Computed values

Task: estimate the GGA-PBEsol result for Al2LaO6Sc in Imm2, #44 ((001) in-plane biaxial strain of +1.6%).
Answer: mean electron effective mass 1.58 m_e

Q: What does r²SCAN give for Cs2O6PbPu in C2/m, #12?
A: The mean electron effective mass is 29.00 m_e.

Q: What does r²SCAN+rVV10 give for BiCaSe4Y in P2/m, #10?
A: The mean electron effective mass is 0.47 m_e.

Task: estimate the r²SCAN+rVV10 result for Li3La2NpSe6 in C2/m.
Answer: mean electron effective mass 0.51 m_e

Q: What does DFT-LDA give for CdS2Se4Zn5 in P1, #1?
A: The mean electron effective mass is 0.10 m_e.

Task: estimate the r²SCAN result for Ba2Cu3S6V in C2/c, #15.
Answer: mean electron effective mass 4.50 m_e

Task: estimate the r²SCAN result for CaF4Pd in I-4m2, #119.
Answer: mean electron effective mass 2.20 m_e

Q: What does r²SCAN give for CdPb3SSe3 in Immm (Imm2 order with 42% unlike pairs) (remark: doubtful)?
A: The mean electron effective mass is 0.31 m_e.